With BEEF-vdW, we obtain for the (001) Rh$_{2}$W surface in I4$_{1}$/amd, tetragonal (slab thickness = 11.5 Å) (remark: doubtful: it includes the strain energy of another functional's geometry) an E$_{surf}$ of 3.2 J m⁻².
Calculations on SnPb2CGe2 in I-4m2 with r²SCAN yield a lowest ω$_{opt}$(Γ) (< 0 if imaginary) of 40.03 cm⁻¹.
Calculations on Au$_{4}$In$_{2}$La$_{3}$ in C2/m, monoclinic with r²SCAN yield a formation energy from the elements of -0.8 eV per atom.
With r²SCAN, we obtain for CuIn$_{3}$Ni in P3m1, trigonal (with the lattice vectors of PdNiIn$_{3}$) a ρ$_{ph}$(300 K) in the ab plane of 7.149 μΩ·cm, a ρ$_{c}$ (phonon-limited, 300 K) of 11.31 μΩ·cm, a λ$_{e}$-ph of 0.205 and a conduction-electron mean free path at 300 K of 20.79 nm.
Calculations on Ni$_{2}$Pd$_{13}$ in P$\bar{1}$, triclinic with r²SCAN+rVV10 yield an adhesion energy per unit area on MgO(001) at the r²SCAN+rVV10 level of 1.05 J m⁻², a γ$_{int}$ with MgO(001) (r2SCAN+rVV10) of 2.36 J m⁻² and a wetting ratio W$_{ad}$/2γ with MgO(001) (r²SCAN+rVV10) of 0.25.
With HSE06, we obtain for RbNaTiO3 in C2/c an electronic part of the relative permittivity (ε$_{el}$) of 3.06, a refraction index of 1.75, a birefringence Δn of 0.195, a below-gap reflectance of 0.074 and a clamped-ion polarisability of 8.68 Å³ per formula unit.
Calculations on B$_{3}$N$_{2}$P in I$\bar{4}$m2, tetragonal with LDA yield an electron band mass of 0.42 m₀.
Calculations on AgBa$_{2}$Ga$_{4}$Zn$_{3}$ in P$\bar{4}$m2, tetragonal with r²SCAN yield an avg. Bader vol. (Ba) of 26.3 Å3, an avg. Bader vol. (Ag) of 23.1 Å3, an avg. Bader vol. (Zn) of 19.9 Å3 and an avg. Bader vol. (Ga) of 22.1 Å3.
With r²SCAN+D4, we obtain for ordered Hg$_{0.2}$Zn$_{0.8}$S in I$\bar{4}$m2, tetragonal a lowest ω$_{opt}$(Γ) (< 0 if imaginary) of 25.37 cm⁻¹, a mean electronic dielectric constant ε$_{∞}$ of 6.012 and a long-wavelength index of refraction (isotropic average) of 2.452.
Calculations on Nb$_{3}$SeTe$_{7}$W in Cm, monoclinic with LDA yield a density of states within about 0.4 eV of the Fermi energy of 0.641 states/eV per atom.
With r²SCAN+rVV10, we obtain for CuPd(110) on Si3N4(0001) (β-silicon nitride structure) (remark: this method failed its lab check) a reversible work per unit area to separate the interface into two free surfaces of 1.98 J m⁻², an adhesion energy W$_{ad}$ (capped at twice the metal's surface energy) of 1.98 J m⁻² and an angle of contact of 89 degrees.
With HSE06, we obtain for Al$_{2}$MnSi in P6$_{3}$/mmc, hexagonal a bulk modulus of 159 GPa.
With derived from displacements and Berry phases for the dielectric response (r²SCAN), we obtain for CuGd$_{2}$O$_{6}$Ti in P2$_{1}$/m, monoclinic an average polar-mode frequency ⟨ω⟩ of 144 cm⁻¹.
Calculations on BiCuS$_{2}$ in Pnma, orthorhombic (temperature: 600, bands: hse06, carriers: electrons, doping: 19) with r²SCAN's bands fitted to HSE06's (with spin-orbit coupling) yield a HSE06+SOC band gap of the bands used of 1.08 eV.
With r²SCAN, we obtain for Ba$_{5}$Si$_{2}$Te in I4/mcm, tetragonal a bulk modulus of 25 GPa.
With r²SCAN+U and HSE06, we obtain for CoK$_{2}$O$_{7}$V$_{2}$ in P$\bar{4}$2$_{1}$m, tetragonal (remark: signs depend on the cell's orientation) a piezoelectric strain coefficient d$_{14}$ of 3.9 pC/N and a piezoelectric strain coefficient d$_{36}$ of -3.2 pC/N.
Calculations on KNi(SO4)2 in P-3 with r²SCAN+U yield a maximum spin moment within an atomic sphere of 1.40 μB.
Calculations on P4/mmm FeNi(001) on P-1 HfZrO4(001) [baddeleyite (001)] with r²SCAN+rVV10 (remark: this method failed a lab check: work of separation) yield a work per unit area to separate the interface into two free surfaces of 1.97 J m⁻².
Calculations on Ca2CuIn6Sn2 in P4/mmm with r²SCAN yield a Fermi-level DOS including spin-orbit effects of 0.47 per eV per atom.
Calculations on Al$_{2}$GaInN$_{4}$ in P$\bar{4}$2m, tetragonal ((001) biaxial strain, ε = +1%) with GGA-PBEsol yield an E$_{strain}$ of 1.602 meV per atom and a mean in-plane stress σ$_{∥}$ (positive = tensile) of 2.199 GPa.
With r²SCAN+rVV10, we obtain for Al$_{2}$BaSe$_{4}$ in I4/m, tetragonal an occupation n_5p per Ba atom of 6.0, a Ba 5p-band center vs. VBM (occupied states) of -12.67 eV, an occupation n_3p per Al atom of 1.7, an occupation n_4p per Se atom of 4.8 and a Se 4p-band center vs. VBM (occupied states) of -1.67 eV.
Calculations on BiO$_{4}$Y in P2/c, monoclinic (temperature: 300 K) with r²SCAN yield a lattice thermal conductivity κ$_{L}$ of 3.6 W/mK, a κ$_{L}$ (isotopically pure) of 3.6 W/mK, a lattice thermal conductivity κ$_{L}$ for 100 nm grains of 2.7 W/mK, a thermal diffusivity of the lattice of 1.4 mm²/s, a volumetric heat capacity at constant volume of 2.51 MJ/(m³ K) and a specific-heat-weighted anharmonic phonon linewidth in percent of frequency of 2.9.
Calculations on F$_{6}$GeTe in R$\bar{3}$, rhombohedral (15 GPa) with HSE06 yield a calculated bandgap of 3.3 eV.
Calculations on BNZr$_{3}$ in R32, rhombohedral with GGA-PBEsol yield a bulk modulus of 170 GPa.
Calculations on Ba$_{3}$Li$_{8}$N$_{12}$Si$_{4}$Sr$_{3}$ in P2, monoclinic (site: Sr1) with r²SCAN+U ΔSCF, scaled to measurement yield an est. first 4f-to-5d transition energy of Ce(III) in absorption of 2.15 eV.
Calculations on F$_{6}$LiSrV in P312, trigonal with r²SCAN+U yield a formation energy from the elements of -3.6 eV per atom.
With HSE06, we obtain for Ga$_{4}$GeSb$_{2}$Te in I$\bar{4}$2m, tetragonal a calculated bandgap of 0.9 eV.
Calculations on the (100) AsGe$_{2}$P$_{3}$Zn$_{2}$ surface in C2, monoclinic (half a plane of P termination above ZnGe, from the bulk band edges) with r²SCAN yield a surface electron affinity χ of 4.1 eV.
Calculations on Ca$_{2}$N$_{8}$Si$_{5}$ in Cc, monoclinic with r²SCAN yield a B/G ratio of 1.80, a v$_{l}$ of 9.98 km s⁻¹, a transverse sound velocity of 5.63 km s⁻¹, an average acoustic velocity of 6.27 km s⁻¹, a Debye temperature (Θ$_{D}$) of 815 K and a minimal lattice thermal conductivity (k$_{min}$) of 2.3 W/mK.
With r²SCAN, we obtain for the (010) N$_{10}$Sc$_{5}$Zr$_{4}$ surface in C2/m, monoclinic (N10Sc5Zr4 termination above N10Sc5Zr4) a change in distance of the outermost Sc atoms from the slab midplane on relaxation of -0.05 angstrom and a change in distance of the outermost Zr atoms from the slab midplane on relaxation of -0.10 angstrom.
With r²SCAN+rVV10, we obtain for P6$_{3}$mc ZnO(10$\bar{1}$0) on top of P6$_{3}$mc GaN(10$\bar{1}$0) a work per unit area to separate the interface into two free surfaces of 3.40 J m⁻², a shortest nearest-neighbour distance across the interface of 1.92 angstrom and an interface dipole of -0.162 eV.
Calculations on Ta4GeB3 in P63/mmc with r²SCAN yield a Ta-5d N(E$_{F}$) per eV per Ta atom of 0.47, a Ge-4s N(E$_{F}$) per eV per Ge atom of 0.010, a Ge-4p N(E$_{F}$) per eV per Ge atom of 0.22 and a B-2p N(E$_{F}$) per eV per B atom of 0.091.